Computed values

Within r²SCAN, TiN(111) contact to Si(111) with aluminum substituted for silicon at the interface (sheet concentration of 1.95×10¹⁴ atoms/cm²) (remark: a lone dopant may differ; an idealized interface; this method failed its lab check) is found to have an energy relative to the main interface site (in place of Si, in the interior of Si) of 1.20 eV, an energy relative to the main interface site (in place of Si, in the sixth atomic layer of Si) of 1.00 eV, an energy relative to the main interface site (in place of Si, in the third atomic layer of Si) of 0.30 eV, an energy relative to the main interface site (in place of Si, in the first atomic layer of Si) of 0.67 eV and an energy relative to the main interface site (in place of Si, in the second atomic layer of Si) of 0.00 eV. Within r²SCAN, orthorhombic Y$_2$PdPt (Pmc2$_1$, No. 26) is found to have a nearest neighbours (Pd–Pt) of 2.89 Å, a nearest neighbours (Y–Pd) of 2.89 Å and a nearest neighbours (Y–Pt) of 2.89 Å.